Computed values

We ran r2SCAN and r2SCAN+rVV10 on monoclinic gallium iodide (Ga2I3) (P2_1/c) and found that its maximum polar-mode LO frequency ωLO is 214 cm-1.
When In2VTe4 (P-3m1) is calculated with r2SCAN+rVV10 and PBEsol+U, the maximum polar-mode LO frequency ωLO is 219 cm-1.
We ran PBEsol+U on double perovskite Ba2MnWO6 and found that its maximum polar-mode LO frequency ωLO is 706 cm-1.
When LiUO2(PO4)·4H2O (P4/n) is calculated with r2SCAN and r2SCAN+rVV10, the maximum polar-mode LO frequency ωLO is 3547 cm-1.
We ran r²SCAN on monoclinic beryllium phosphide (BeP2) (C2/c) and found that its maximum polar-mode LO frequency ωLO is 663 cm-1.
When rhombohedral K2Ti(IO3)6 (R-3) is calculated with r²SCAN, the maximum polar-mode LO frequency ωLO is 830 cm-1.
When CrThS3 (Pnma) is calculated with r2SCAN and HSE06, the maximum polar-mode LO frequency ωLO is 372 cm-1.
We ran r2SCAN and HSE06 on triclinic CuTaO3F (P-1) and found that its maximum polar-mode LO frequency ωLO is 1029 cm-1.
We ran r2SCAN+U and HSE06 on triclinic manganese tantalum oxide (MnTaO4) (P-1) and found that its maximum polar-mode LO frequency ωLO is 866 cm-1.
When hexagonal LiI is calculated with r2SCAN and r2SCAN+rVV10, the maximum polar-mode LO frequency ωLO is 339 cm-1.
We ran r²SCAN on orthorhombic zinc titanium oxide (Zn3Ti2O7) (Cmc2_1) and found that its maximum polar-mode LO frequency ωLO is 746 cm-1.
We ran r²SCAN on trigonal strontium magnesium fluoride (SrMg2F6) (P-31m) and found that its maximum polar-mode LO frequency ωLO is 579 cm-1.
We ran r2SCAN and HSE06 on tetragonal barium gadolinium scandium oxide (BaGd2Sc2O7) (P4_2/mnm) and found that its maximum polar-mode LO frequency ωLO is 717 cm-1.
When rhombohedral sodium strontium ruthenium oxide (NaSr3RuO6) (R-3c) is calculated with r2SCAN and HSE06, the maximum polar-mode LO frequency ωLO is 655 cm-1.
When InCrWO6 (P-31c) is calculated with r2SCAN+U and HSE06, the maximum polar-mode LO frequency ωLO is 769 cm-1.
We ran r2SCAN+U and HSE06 on In3CrO6 (R-3) and found that its maximum polar-mode LO frequency ωLO is 669 cm-1.